With DFT-r2SCAN, we obtain for AsLaMnSe (Pmmn, orthorhombic) a maximum local magnetic moment of 3.98 μ_B, a volume magnetization μ$_{0M}$ of 0.00 T and a min(E$_{non}$-FM) − E$_{FM}$ of -405 meV per magnetic atom.